First-principles data

tetragonal Ni2CoPt12 (I4/m, tetragonal); PBEsol (remark: another spin order may be lower); magnetic moment: 5.68 μB/formula unit
tetragonal NbTiO4 (P-4m2, tetragonal); WC (remark: another spin order may be lower); magnetic moment: 0.9 μB/formula unit
tetragonal AlGaMn (I4/mmm, tetragonal); r2SCAN; magnetic moment: 0.00 μB/formula unit
monoclinic TiLaO3Cl (C2/m, monoclinic); r2SCANh; magnetic moment: 0.00 μB/formula unit
tetragonal Ru4FeMnTa2 (I4/mmm, tetragonal); WC (remark: another spin order may be lower); magnetic moment: 7.42 μB/formula unit
orthorhombic NiSm2BaO5 (Immm, orthorhombic); r2SCAN+U (remark: 4f moments left out); magnetic moment: 0.00 μB/formula unit
tetragonal Ca2HBr2F (P-4m2, tetragonal); r2SCAN+rVV10; magnetic moment: 0.00 μB/formula unit
triclinic Fe2NaO4 (P-1, triclinic); r2SCAN+U; magnetic moment: 0.00 μB/formula unit
cubic Al3Mn (Pm-3m, cubic); r2SCAN (remark: other calculations of this phase find no net moment); magnetic moment: 3.28 μB/formula unit
LaYbAsTe (P4/mmm); r2SCAN+rVV10; magnetic moment: 0.00 μB/formula unit
K2AgSbS4 (I-4); r2SCAN; magnetic moment: 0.00 μB/formula unit
hexagonal SnGaPu (P6/mmm, hexagonal); v2-sregTM (remark: another spin order may be lower); magnetic moment: 5.58 μB/formula unit